DFT results

ZnIn (C2/m, No. 12) by PET-OMAD-S (machine-learned potential) => conventional cell volume (4 atoms) 81.14 Å³
HfSnO4 (Pmma) by r2SCAN meta-GGA => conventional cell volume 243.8 Å³, number of atoms in the cell 12
SrRuN (P42/mmc, No. 131) by r2SCAN+rVV10 => conventional cell volume (Z = 2) 109.0 Å³
ZrMo2Se8 (C2/m, No. 12) by rVV10 => conventional cell volume 580.1 Å³, number of atoms in the cell 22
Ba2Sb3As (Pm) by r2SCAN+rVV10 => conventional cell volume 203.6 Å³, number of atoms in the cell 6, volume per atom 33.94 Å³
KAlSi2P4 (I-4m2, No. 119) by r2SCAN meta-GGA => conventional cell volume 337.6 Å³, number of formula units Z 2
BaFeN3 (Amm2, No. 38) by r2SCAN meta-GGA => conventional cell volume (Z = 4) 340.8 Å³
Cs6SnCl8 (R-3, No. 148) by r2SCAN+rVV10 => conventional cell volume (hexagonal axes, Z = 3) 1690 Å³
Cu3Ge (Pm-3m) by r2SCAN meta-GGA => conventional cell volume 49.56 Å³, number of formula units Z 1
Tl2VI6O18 (P-1) by PBE+U => conventional cell volume 460.1 Å³, number of atoms in the cell 27
B2CS (I-42d, No. 122) by DFT (PBEsol) => conventional cell volume (16 atoms) 139.3 Å³, volume per atom 8.708 Å³
Cd3InAlS6 (R3m, No. 160) by r2SCAN+D3(BJ) => conventional cell volume (hexagonal axes, 33 atoms) 761.0 Å³, volume per atom 23.06 Å³
CsHgBr3 (Pm-3m, No. 221) by SCAN => conventional cell volume 174.7 Å³, number of atoms in the cell 5
LaAgSi (I41md, No. 109) by r2SCAN meta-GGA => conventional cell volume 286.2 Å³, number of formula units Z 4
Te2O2SeS (Pm, No. 6) by r2SCAN+D3(BJ) => conventional cell volume (Z = 1) 117.7 Å³, volume per atom 19.61 Å³
ErRuSi (P4/nmm, No. 129) by r2SCAN meta-GGA => conventional cell volume (Z = 2) 112.1 Å³
GdCuSi (P63/mmc, No. 194) by DFT (PBEsol) => conventional cell volume 110.6 Å³, number of formula units Z 2
CoSi (R-3m) by vdW-DF-cx => conventional cell volume (hexagonal axes) 145.4 Å³, number of atoms in the cell 12, volume per atom 12.12 Å³
3R-NbSe2 (R3m) by rev-vdW-DF2 => conventional cell volume (hexagonal axes, 9 atoms) 196.6 Å³
Sc3SnGe (Pm-3m) by DFT (PBE) => conventional cell volume 126.9 Å³, number of formula units Z 1, volume per atom 25.39 Å³
FrNpF6 (P-1, No. 2) by r2SCAN+U => conventional cell volume (Z = 1) 161.1 Å³
wolframite-type magnesium tungstate (P2/c, No. 13) by r2SCAN+rVV10 => conventional cell volume 129.8 Å³, number of atoms in the cell 12
spinel nickel germanate by HSE06 hybrid DFT => conventional cell volume 557.4 Å³, number of atoms in the cell 56
TaWCu2 (Fm-3m) by r2SCAN meta-GGA => conventional cell volume 227.8 Å³, number of formula units Z 4, volume per atom 14.24 Å³